## hexagonal AuNb4C2Se (P-6m2)
r2SCAN meta-GGA results
shear modulus of elasticity: 85.0 GPa
Young modulus: 221 GPa
negative ratio of transverse to axial strain: 0.30
ρ: 9.38 g/cm^3
hydrostatic bulk modulus: 180 GPa
universal anisotropy index A^U: 0.74

## monoclinic CrCoCsCl6 (C2)
r²SCAN+U+rVV10 results
N_V (300 K): 6.2e+20 cm⁻³
splitting between the top valence band and the next same-spin band: 0.02 eV
separation of the valence-band edges of the two spin channels: 0.01 eV

## CdZn3S4 (P-43m), N on S's site
r²SCAN with HSE06 band edges results
remark: further charges may be stable
ZPL position for electron capture by a center of charge 0: 2.35 eV
Franck–Condon relaxation energy on electron trapping by the 0 charge state: 0.45 eV
mean phonon energy E_ph for capture of an electron by the 0 charge state: 34 meV
lower limit of the Huang-Rhys parameter for electron capture at q = 0: 13.2
configuration-coordinate crossing-point barrier for electron capture by the 0 charge state: 2.01 eV
peak photon energy emitted if electron capture by the 0 charge state is radiative: 1.90 eV

## monoclinic SnAgF5 (C2/c)
r2SCAN meta-GGA results
centre of the most intense infrared absorption band: 605 cm-1
maximum IR mode intensity: 298 km/mol
combined IR intensity of all vibrational modes: 1409 km/mol
max. polar LO freq.: 652 cm-1